r2SCANh gives CuLi3O2 [Pnnm] a theoretical least direct gap of 2.91 eV, a density of 3.25 g/cm³ and an energy above competing phases of 69 meV/atom.

HSE gives NaSe2Tl [R-3m] a theoretical least direct gap of 0.91 eV.

r²SCAN predicts that F6HgPdRb2 [I4/m] has a theoretical least direct gap of 1.71 eV.

r2SCAN+D4 gives Cl3OP [Pnma] a theoretical least direct gap of 5.11 eV.

HSE06+D3 predicts that AuLiNa2O2 [Ibam] has a theoretical least direct gap of 2.11 eV, a density of 6.24 g/cm³ and an energy above competing phases of 106 meV/atom.

HSE gives thallium tetrathiophosphate [I-43m] a theoretical least direct gap of 2.47 eV. As measured, Tl3PS4 (Pnma) has a band gap of 2.0 eV (from S K emission and absorption edges, error 0.2 eV, X-ray emission and absorption).

HSE predicts that Mn3Fe2Se6 [P-3m1] has a theoretical least direct gap of 0.77 eV.

r²SCAN predicts that Na5Li4NS3 [P-43m] has a theoretical least direct gap of 2.31 eV.

HSE predicts that Cl6CoIr [F222] has a theoretical least direct gap of 2.60 eV.

HSE06+D3 gives YCuTe2 [P3m1] a theoretical least direct gap of 2.10 eV, a density of 6.31 g/cm³ and an energy above competing phases of 35 meV/atom.

HSE predicts that Ag2FeGaS4 [I-4] has a theoretical least direct gap of 2.00 eV.

HSE gives Ge3Na2P3 [C2/m] a theoretical least direct gap of 2.07 eV.